GaAl$_6$As$_7$ [R3m] by DFT-PBEsol => unit cell volume (hexagonal axes, 42 atoms) 958.4 Å³
V$_2$Mo$_5$ [C2/m] by MACE-MPA-0 (machine-learned potential) => unit-cell volume 211.6 Å³, number of atoms in the cell 14
Rh$_2$ZnAl [Fm-3m] by MACE-MPA-0 (machine-learned potential) => unit cell volume 218.4 Å³, number of formula units Z 4
Sc$_4$Y$_3$N$_7$ [R3m] by DFT-r2SCAN => conventional cell volume (hexagonal axes, 42 atoms) 536.2 Å³
Ca$_2$YPt [P2$_1$/c] by DFT-r2SCAN => volume of the conventional unit cell 494.4 Å³, number of formula units Z 4
NbCrCN [P3m1] by rSCAN => volume of the unit cell 39.28 Å³, number of atoms in the cell 4
CsPtGe$_3$ [I4mm] by DFT (LDA) => unit-cell volume 216.0 Å³, number of atoms in the cell 10
WB$_4$ [P6$_3$/mmc] by vdW-DF3-opt2 => unit cell volume (Z = 2) 82.60 Å³, volume per atom 8.260 Å³